Calculations on Li4(BF4)3F (R3) with PBE yield a heat of formation of -2.96 eV per atom.

Calculations on antiperovskite Sc3AlN with r2SCAN yield a heat of formation of -1.20 eV per atom.

With PBEsol, we obtain for ZrScN2 (P4/mmm) (1 + 1 superlattice) a heat of formation of -2.06 eV per atom.

Calculations on PbSnF4 (Aem2) with r2SCAN+rVV10 yield a heat of formation of -2.53 eV per atom.

With r2SCAN, we obtain for Cs2Cu3S4 (Fmmm) a heat of formation of -0.64 eV per atom.

Calculations on CaVO2F3 (Cc) with r2SCAN yield a heat of formation of -3.32 eV per atom.

Calculations on ThRhH5 (P21) with r2SCAN yield a heat of formation of -0.45 eV per atom.

Calculations on AgInCl4 (C2/m) with LDA (remark: doubtful: it includes the strain energy of another functional's geometry) yield a heat of formation of -1.02 eV per atom.